{"formula": "Cu3VO4", "sg": "I-42m", "xc": "r²SCAN+SOC", "remark": "The undoped crystal's own electrons and holes change the coefficient by 10 μV/K or more up to 10²⁰ per cm³ at 600 K and up to 10²⁰ at 900 K, and the second set's often at heavier doping and lower temperature too. Those values, of which some even have their sign reversed, hang on the gap, and on giving electrons and holes the same relaxation time. r2SCAN usually makes a gap too narrow. HSE06 gives these bands a gap of 1.79 eV", "undoped Seebeck coefficient with scattering by density of states (300 K) [μV/K]": -700, "undoped Seebeck coefficient with scattering by density of states (600 K) [μV/K]": -349, "undoped Seebeck coefficient with scattering by density of states (900 K) [μV/K]": -230}
{"formula": "P4/mbm V3B2(201) on F-43m CdS(110)", "xc": "r²SCAN+rVV10", "shortest distance across [Å]": 2.29, "interface dipole [eV]": 0.168}
{"formula": "trigonal Mg2LaP2", "sg": "P-3m1", "xc": "DFT (r2SCAN)", "states at the Fermi level per eV per atom of its element (La 5d)": 1.06, "states at the Fermi level per eV per atom of its element (La 4f)": 0.14, "states at the Fermi level per eV per atom of its element (P 3p)": 0.093}
{"formula": "tetragonal In9Mg2Sr", "sg": "P4/mmm", "case": "neutral In-on-Mg antisite, 24-atom cell, from the pure elements", "xc": "r²SCAN+D3(BJ)-ATM+SOC", "formation energy [eV]": 0.33}
{"formula": "orthorhombic RuB2", "case": "(110) surface plane, B termination above Ru", "xc": "DFT (r2SCAN)", "work function [eV]": 5.30}
{"formula": "sinhalite (AlMgBO4)", "case": "at 300 K", "xc": "DFT (r2SCAN)", "lattice thermal conductivity (a) [W/(m K)]": 12, "lattice thermal conductivity (b) [W/(m K)]": 22, "lattice thermal conductivity (c) [W/(m K)]": 23}
{"formula": "tetragonal FeBa3SbO7", "sg": "I4mm", "xc": "r²SCAN+U", "energy above hull [meV/atom]": 2, "density [g/cm³]": 6.43, "formation energy with spin-orbit coupling [eV/atom]": -2.500}
{"formula": "P-3m1 MgI2(0001) on I-43d Sc4C3(110)", "xc": "r²SCAN+rVV10", "work of separation [J/m²]": 0.43, "shortest distance across [Å]": 3.04, "interface dipole [eV]": 0.23}
{"formula": "triclinic Ba2UO10P2", "sg": "P-1", "case": "valence-band holes", "xc": "HSE06+SOC", "remark": "The holes are so heavy that they may hop rather than move in bands, which the calculation assumes", "Seebeck coefficient at 300 K (doping 1e+18 per cm³) [μV/K]": 682, "Seebeck coefficient at 300 K (doping 1e+19 per cm³) [μV/K]": 483, "Seebeck coefficient at 300 K (doping 1e+20 per cm³) [μV/K]": 285, "Seebeck coefficient at 300 K (doping 1e+21 per cm³) [μV/K]": 85}
{"formula": "tetragonal Zn2AuMg", "sg": "I4/mmm", "xc": "r²SCAN-L", "resistivity times mean free path, ρλ (in the basal plane) [10⁻¹⁶ Ω m²]": 11.54, "resistivity times mean free path, ρλ (along c) [10⁻¹⁶ Ω m²]": 15.41}
{"formula": "monoclinic V2OF7", "sg": "Cm", "xc": "hybrid DFT (HSE06)", "electronic permittivity": 2.27, "refractive index": 1.51, "birefringence": 0.103, "reflectance below the gap": 0.041, "electronic polarisability [Å³ per formula unit]": 10.0}
{"formula": "cubic perovskite NiKF3", "case": "(210) surface plane, KF termination above NiF2, from the bulk band edges", "xc": "r²SCAN+U", "surface electron affinity [eV]": 1.30}
{"formula": "LuInI6", "sg": "C2", "xc": "r²SCAN+rVV10 shifted to the HSE06 gap", "calculated onset above band gap [eV]": 0.20, "onset of direct absorption at 10 per μm [eV]": 2.75, "direct absorption at 589 nm [per μm]": 0.00, "efficiency of an ideal solar cell 0.5 μm thick by direct absorption [%]": 9.9}
{"formula": "Ca3Cu2", "sg": "Cmc21", "xc": "r²SCAN+rVV10", "states at the Fermi level [per eV per atom]": 0.64}
{"formula": "trigonal ScAgSe2", "sg": "P-3m1", "case": "Nd replacing Ag", "xc": "r²SCAN with HSE06 band edges", "remark": "further charges may be stable; 4f levels left out", "transition level above valence band (+2/+1) [eV]": 1.46, "transition level below conduction band (+2/+1) [eV]": 0.06}
{"formula": "rhombohedral Rh3La2As", "sg": "R-3m", "xc": "DFT (r2SCAN)", "remark": "metallic, and in good metals electrons carry most of the heat", "bulk over shear modulus": 6.38, "longitudinal sound speed [km/s]": 4.06, "transverse sound speed [km/s]": 1.46, "mean sound speed [km/s]": 1.66, "Debye temperature [K]": 186, "minimum lattice thermal conductivity [W/(m K)]": 0.55}
{"formula": "CdGeIn2O5", "sg": "P3m1", "xc": "MS2", "remark": "doubtful: it includes the strain energy of another functional's geometry", "formation energy [eV per atom]": -1.16}
{"formula": "tetragonal Ni4TiZr2Sb4", "sg": "I-42m", "xc": "DFT (r2SCAN)", "nearest neighbours (Ti–Ni) [Å]": 2.49, "nearest neighbours (Ni–Sb) [Å]": 2.58, "nearest neighbours (Zr–Ni) [Å]": 2.59}
{"formula": "mu-Co7Mo6", "xc": "DFT (PBEsol)", "bulk modulus [GPa]": 291}
{"formula": "cubic AlCo2Sc", "sg": "Fm-3m", "xc": "DFT (r2SCAN)", "calculated band gap [eV]": 0.00}
{"formula": "monoclinic Al2Ga5Mg5", "sg": "C2/m", "xc": "DFT (r2SCAN)", "mean Bader basin volume (Mg) [Å³]": 7.1, "mean Bader basin volume (Ga) [Å³]": 30.9, "mean Bader basin volume (Al) [Å³]": 18.0}
{"formula": "orthorhombic ZnNa2F5", "sg": "Immm", "xc": "DFT (r2SCAN)", "mean Bader charge (Na) [e]": 0.91, "mean Bader charge (Zn) [e]": 1.73, "mean Bader charge (F) [e]": -0.71}
{"formula": "tetragonal Ga2Ni2Sr", "sg": "I4/mmm", "xc": "DFT (r2SCAN)", "interband ε2 (0.5 eV)": 27, "interband ε2 (0.75 eV)": 18, "interband ε2 (1 eV)": 17, "interband ε2 (1.25 eV)": 23, "interband ε2 (1.5 eV)": 16, "interband ε2 (2 eV)": 10}
{"formula": "Au2Al", "sg": "Cmmm", "xc": "hybrid DFT (HSE06)", "remark": "without LO-TO splitting", "highest zone-center phonon [cm⁻¹]": 261}